DFT results

GaMn₂Ti₅ (space group #139) by r2SCAN => μ_0M_s 0.35 T, spin polarisation at the Fermi level 67 %